Calculated properties

Calculations on CaY2Zn9 in R-3m with DFT (r2SCAN) yield a unit cell volume (hexagonal axes) of 648.0 Å³, a number of formula units Z of 3 and a volume per atom of 18.00 Å³.
Calculations on Ti2O3 in Pbca with r2SCAN+U yield a unit cell volume of 427.2 Å³ and a number of formula units Z of 8.
With DFT (r2SCAN), we obtain for Pt2Ga2O7 in P2/m a unit-cell volume (44 atoms) of 486.2 Å³ and a volume per atom of 11.05 Å³.
With DFT (r2SCAN), we obtain for Hf2K2Se5 in Cmc21 a unit cell volume (Z = 4) of 1045 Å³ and a volume per atom of 29.03 Å³.
Calculations on Zr2CsI5 in P-1 with r2SCAN+rVV10 yield a cell volume V of 609.3 Å³ and a number of formula units Z of 2.
Calculations on Zr3Li in P63/mmc with DFT (PBEsol) yield a unit-cell volume (8 atoms) of 163.7 Å³.
With vdW-DF3-opt2, we obtain for HfNbO4 in I-4m2 a unit cell volume (Z = 2) of 162.8 Å³ and a volume per atom of 13.56 Å³.
With r2SCAN+U+rVV10, we obtain for CuGeO3 in C2/m a unit cell volume of 226.4 Å³ and a number of atoms in the cell of 20.